First-principles data

rhombohedral Rb<sub>3</sub>(CO<sub>3</sub>)F in #167
functional: DFT (r2SCAN)
electric field gradient V<sub>zz</sub> at O: -12.5 ×10²¹ V/m²
O quadrupolar asymmetry parameter η<sub>Q</sub>: 0.94
absolute value of eQV_zz/h at the oxygen nucleus: 7.76 MHz
frequency of the uppermost O NQR line: 2.07 MHz
electric field gradient V<sub>zz</sub> at F: 0.44 ×10²¹ V/m²
F quadrupolar asymmetry parameter η<sub>Q</sub>: 0.00

monoclinic BaCuAs<sub>2</sub>O<sub>7</sub> in #14
functional: r²SCAN+U
electric field gradient V<sub>zz</sub> at Ba: -6.21 ×10²¹ V/m²
Ba quadrupolar asymmetry parameter η<sub>Q</sub>: 0.97
absolute value of eQV_zz/h at the barium nucleus: 35.4 MHz
frequency of the uppermost Ba NQR line: 20.3 MHz
electric field gradient V<sub>zz</sub> at Cu: -15.5 ×10²¹ V/m²
Cu quadrupolar asymmetry parameter η<sub>Q</sub>: 0.07

TiCr in P63/mmc
functional: DFT (r2SCAN)
electric field gradient V<sub>zz</sub> at Cr: 1.86 ×10²¹ V/m²
Cr quadrupolar asymmetry parameter η<sub>Q</sub>: 0.48
absolute value of eQV_zz/h at the chromium nucleus: 6.73 MHz
frequency of the uppermost Cr NQR line: 3.49 MHz

tetragonal Li<sub>2</sub>SrSnS<sub>4</sub> in #121
functional: DFT (r2SCAN)
electric field gradient V<sub>zz</sub> at Li: 0.21 ×10²¹ V/m²
Li quadrupolar asymmetry parameter η<sub>Q</sub>: 0.00
absolute value of eQV_zz/h at the lithium nucleus: 0.199 MHz
frequency of the uppermost Li NQR line: 0.100 MHz
electric field gradient V<sub>zz</sub> at Sr: 0.29 ×10²¹ V/m²
Sr quadrupolar asymmetry parameter η<sub>Q</sub>: 0.00

monoclinic Sc<sub>4</sub>Zr<sub>2</sub>Ge<sub>3</sub>C<sub>3</sub> in #15
functional: DFT (r2SCAN)
electric field gradient V<sub>zz</sub> at Zr: 3.99 ×10²¹ V/m²
Zr quadrupolar asymmetry parameter η<sub>Q</sub>: 0.40
absolute value of eQV_zz/h at the zirconium nucleus: 17.0 MHz
frequency of the uppermost Zr NQR line: 4.95 MHz

cubic Pu<sub>2</sub>C<sub>3</sub> in #220
functional: DFT (r2SCAN)
electric field gradient V<sub>zz</sub> at C: -3.75 ×10²¹ V/m²
C quadrupolar asymmetry parameter η<sub>Q</sub>: 0.22

triclinic C<sub>19</sub>H<sub>18</sub>OS in #2
functional: r²SCAN+rVV10
electric field gradient V<sub>zz</sub> at O: 13.9 ×10²¹ V/m²
O quadrupolar asymmetry parameter η<sub>Q</sub>: 0.20
absolute value of eQV_zz/h at the oxygen nucleus: 8.61 MHz
frequency of the uppermost O NQR line: 2.56 MHz
electric field gradient V<sub>zz</sub> at S: -24.6 ×10²¹ V/m²
S quadrupolar asymmetry parameter η<sub>Q</sub>: 0.73

ThIr3B2 in P6/mmm
functional: DFT (r2SCAN)
electric field gradient V<sub>zz</sub> at Th: 65.8 ×10²¹ V/m²
Th quadrupolar asymmetry parameter η<sub>Q</sub>: 0.00
absolute value of eQV_zz/h at the thorium nucleus: 4951 MHz
frequency of the uppermost Th NQR line: 1485 MHz
B quadrupolar asymmetry parameter η<sub>Q</sub>: 0.01

monoclinic Ba<sub>2</sub>Y<sub>3</sub>S<sub>6</sub> in #12
functional: r²SCAN+rVV10
electric field gradient V<sub>zz</sub> at Ba: -9.94 ×10²¹ V/m²
Ba quadrupolar asymmetry parameter η<sub>Q</sub>: 0.01
absolute value of eQV_zz/h at the barium nucleus: 56.7 MHz
frequency of the uppermost Ba NQR line: 28.3 MHz

orthorhombic Sb<sub>3</sub>AsS<sub>6</sub> in #36
functional: r²SCAN+rVV10
electric field gradient V<sub>zz</sub> at As: -14.9 ×10²¹ V/m²
As quadrupolar asymmetry parameter η<sub>Q</sub>: 0.43
absolute value of eQV_zz/h at the arsenic nucleus: 112 MHz
frequency of the uppermost As NQR line: 57.8 MHz

monoclinic C<sub>15</sub>H<sub>6</sub>F<sub>4</sub>INO in #4
functional: r²SCAN+rVV10
electric field gradient V<sub>zz</sub> at O: 18.4 ×10²¹ V/m²
O quadrupolar asymmetry parameter η<sub>Q</sub>: 0.79
absolute value of eQV_zz/h at the oxygen nucleus: 11.4 MHz
frequency of the uppermost O NQR line: 3.11 MHz
electric field gradient V<sub>zz</sub> at N: -7.21 ×10²¹ V/m²
N quadrupolar asymmetry parameter η<sub>Q</sub>: 0.27

monoclinic FrV(PO<sub>4</sub>)<sub>2</sub> in #12
functional: r²SCAN+U
electric field gradient V<sub>zz</sub> at Fr: 7.09 ×10²¹ V/m²
Fr quadrupolar asymmetry parameter η<sub>Q</sub>: 0.75
electric field gradient V<sub>zz</sub> at V: 2.32 ×10²¹ V/m²
V quadrupolar asymmetry parameter η<sub>Q</sub>: 0.87
absolute value of eQV_zz/h at the vanadium nucleus: 2.92 MHz
frequency of the uppermost V NQR line: 0.575 MHz

orthorhombic HfZr<sub>2</sub>O in #52
functional: DFT (r2SCAN)
electric field gradient V<sub>zz</sub> at Hf: 4.87 ×10²¹ V/m²
Hf quadrupolar asymmetry parameter η<sub>Q</sub>: 0.81
absolute value of eQV_zz/h at the hafnium nucleus: 396 MHz
frequency of the uppermost Hf NQR line: 79.0 MHz
electric field gradient V<sub>zz</sub> at Zr: 2.68 ×10²¹ V/m²
Zr quadrupolar asymmetry parameter η<sub>Q</sub>: 0.87

Ba2InNbO6 in Fm-3m
functional: DFT (r2SCAN)
electric field gradient V<sub>zz</sub> at Ba: 0.00 ×10²¹ V/m²
electric field gradient V<sub>zz</sub> at In: 0.00 ×10²¹ V/m²
electric field gradient V<sub>zz</sub> at Nb: 0.00 ×10²¹ V/m²
electric field gradient V<sub>zz</sub> at O: 3.42 ×10²¹ V/m²
O quadrupolar asymmetry parameter η<sub>Q</sub>: 0.00
absolute value of eQV_zz/h at the oxygen nucleus: 2.12 MHz

monoclinic ZrOSCl<sub>6</sub> in #14
functional: r²SCAN+rVV10
electric field gradient V<sub>zz</sub> at Zr: 2.76 ×10²¹ V/m²
Zr quadrupolar asymmetry parameter η<sub>Q</sub>: 0.21
absolute value of eQV_zz/h at the zirconium nucleus: 11.7 MHz
frequency of the uppermost Zr NQR line: 3.49 MHz
electric field gradient V<sub>zz</sub> at O: 12.6 ×10²¹ V/m²
O quadrupolar asymmetry parameter η<sub>Q</sub>: 0.16

cubic YAu<sub>3</sub> in #223
functional: DFT (r2SCAN)
electric field gradient V<sub>zz</sub> at Y: 0.00 ×10²¹ V/m²

cubic Ba<sub>6</sub>Ni<sub>25</sub>S<sub>27</sub> in #221
functional: DFT (r2SCAN)
electric field gradient V<sub>zz</sub> at Ba: -3.11 ×10²¹ V/m²
Ba quadrupolar asymmetry parameter η<sub>Q</sub>: 0.00
absolute value of eQV_zz/h at the barium nucleus: 17.7 MHz
frequency of the uppermost Ba NQR line: 8.86 MHz

rhombohedral Na<sub>3</sub>CeY<sub>3</sub>Se<sub>8</sub> in #166
functional: r²SCAN+rVV10
electric field gradient V<sub>zz</sub> at Y: 1.09 ×10²¹ V/m²
Y quadrupolar asymmetry parameter η<sub>Q</sub>: 0.57

SrSc5Al3 in P63/mcm
functional: DFT (r2SCAN)
electric field gradient V<sub>zz</sub> at Sr: 7.26 ×10²¹ V/m²
Sr quadrupolar asymmetry parameter η<sub>Q</sub>: 0.00
absolute value of eQV_zz/h at the strontium nucleus: 53.5 MHz
frequency of the uppermost Sr NQR line: 8.92 MHz
electric field gradient V<sub>zz</sub> at Al: -1.10 ×10²¹ V/m²
Al quadrupolar asymmetry parameter η<sub>Q</sub>: 0.77

tetragonal YPd<sub>4</sub>AuAl<sub>2</sub> in #139
functional: DFT (r2SCAN)
electric field gradient V<sub>zz</sub> at Y: -2.23 ×10²¹ V/m²
Y quadrupolar asymmetry parameter η<sub>Q</sub>: 0.00
electric field gradient V<sub>zz</sub> at Pd: -2.20 ×10²¹ V/m²
absolute value of eQV_zz/h at the palladium nucleus: 35.1 MHz
frequency of the uppermost Pd NQR line: 10.5 MHz

Ni2SbTe in P-6m2
functional: DFT (r2SCAN)
electric field gradient V<sub>zz</sub> at Ni: -2.29 ×10²¹ V/m²
Ni quadrupolar asymmetry parameter η<sub>Q</sub>: 0.00
absolute value of eQV_zz/h at the nickel nucleus: 8.96 MHz
frequency of the uppermost Ni NQR line: 4.48 MHz
electric field gradient V<sub>zz</sub> at Sb: 10.5 ×10²¹ V/m²
Sb quadrupolar asymmetry parameter η<sub>Q</sub>: 0.00

K2LiCoH6 in P-3m1
functional: DFT (r2SCAN)
electric field gradient V<sub>zz</sub> at H: 0.94 ×10²¹ V/m²
H quadrupolar asymmetry parameter η<sub>Q</sub>: 0.20
absolute value of eQV_zz/h at the hydrogen nucleus: 0.065 MHz
frequency of the uppermost H NQR line: 0.052 MHz

La8CuGa2 in C2/m
functional: DFT (r2SCAN)
electric field gradient V<sub>zz</sub> at Cu: -1.48 ×10²¹ V/m²
Cu quadrupolar asymmetry parameter η<sub>Q</sub>: 0.71
absolute value of eQV_zz/h at the copper nucleus: 7.88 MHz
frequency of the uppermost Cu NQR line: 4.26 MHz
electric field gradient V<sub>zz</sub> at Ga: -2.61 ×10²¹ V/m²
Ga quadrupolar asymmetry parameter η<sub>Q</sub>: 0.74

tetragonal KFeP in #129
functional: r²SCAN+rVV10
electric field gradient V<sub>zz</sub> at P: 1.29 ×10²¹ V/m²
P quadrupolar asymmetry parameter η<sub>Q</sub>: 0.77